Calculated properties

SOGGA gives As-site Pb in titanium nickel arsenide Ti₂NiAs [P1̄, #2] (1 in 8) (remark: doubtful: it includes the strain energy of another functional's geometry) an energy of substitution of 2.99 eV.

vdW-DF2 gives Se-site Sb (next to 4 Zn) in ordered Cd₀.₂₅Zn₀.₇₅Se [P4̄m2, #115] (1 in 16) (remark: doubtful: it includes the strain energy of another functional's geometry) an energy of substitution of 2.06 eV.

r2SCAN+SOC gives Pt substituting for Au (site 1 of 2) in Ba8RhAu4 [R-3m] (1 in 8) (remark: doubtful: it includes the strain energy of another functional's geometry) an energy of substitution of 0.20 eV.

DFT-PBEsol predicts that Zr-site Bi in zirconium oxide Zr₃O [P6₃22, #182] (1 in 18) has an energy of substitution of 0.83 eV.